ZnInGaO4 [R3m] by Boltzmann equation in r²SCAN -> fraction of the phonon thermal conductivity carried by interband tunneling at 300 K (r2SCAN BTE) 0.99 %, anisotropy factor κ$_{lat}$(max)/κ$_{lat}$(min) at T = 300 K from the BTE with the r2SCAN meta-GGA 1.51, r2SCAN BTE phonon thermal conductivity κ$_{ph}$ in the direction of poorest heat conduction at 300 K 16.72 W/(m·K), r2SCAN BTE mode-averaged phonon linewidth normalized by frequency at 300 K 1.37 %, avg. lattice thermal conductivity (LTC) at 300 K with the r2SCAN meta-GGA 22.4 W/(m·K)